Calculated properties

crystal & space group & case & functional & remark & result & experiment \\
\hline
intermetallic NbRhAl & P63/mmc & - & r²SCAN & - & ρλ product along the least favorable axis 15.2 ×10⁻¹⁶ Ω m² & - \\
intermetallic Sr2Au15In2 & R-3m & - & r²SCAN & - & 4d-projected local density of states at the Fermi level per eV per strontium atom 0.38; 5d-projected local density of states at the Fermi level per eV per gold atom 0.11; 5s-projected local density of states at the Fermi level per eV per indium atom 0.072; 5p-projected local density of states at the Fermi level per eV per indium atom 0.85 & - \\
Ba2Zn2F9 & Pnma & neutral F vacancy, site 4c at 0.19 0.25 0.73, F-rich & r²SCAN & - & defect formation energy 0.80 eV & - \\
Ba2CaAl2P4 (barium calcium aluminum phosphide) & C2/m & H interstitial, Δμ at the growth limit of lowest defect ΔH_f & r2SCAN+rVV10 with HSE06 band edges & - & energy of defect formation with the Fermi level at the gap centre 0.91 eV & - \\
zinc-blende CdTe & F-43m & Na on Cd's site & HSE06 & - & total magnetization for charge state q = -1 0 Bohr magnetons & - \\
LiGa2 & P63/mmc & - & r²SCAN & - & electrical resistivity at 300 K 17.5 μΩ cm & - \\
AlCuSrSi2S7 (01-13) & P31 & - & r²SCAN & may be polar & surface energy γ 0.44 J/m2 & - \\
RbP4N7 & Pnma & - & r²SCAN & - & m_e* 0.88 m_0 & - \\
GaAl7N8 (gallium aluminum nitride) & Cm & - & r²SCAN & signs depend on the cell's orientation & r11^el -0.55 pm/V; r21^el -0.04 pm/V; r31^el -0.05 pm/V; r53^el -0.05 pm/V; r62^el -0.04 pm/V; r23^el -0.08 pm/V & - \\
YBiTe3 (yttrium bismuth telluride) & P21/m & - & HSE06 & - & computed energy band gap 1.50 eV & - \\
Sr-122 & I4/mmm & - & r²SCAN & - & maximum spin moment within an atomic sphere 2.86 Bohr magnetons & ordered moment 0.94 μB (for Fe) \\
intermetallic Y3HfAl8 & R3m & - & r²SCAN & - & second-order elastic constant C11 195 GPa; second-order elastic constant C12 41.9 GPa; second-order elastic constant C13 47.0 GPa; second-order elastic constant C33 187 GPa; second-order elastic constant C44 82.4 GPa; second-order elastic constant C14 6.9 GPa & - \\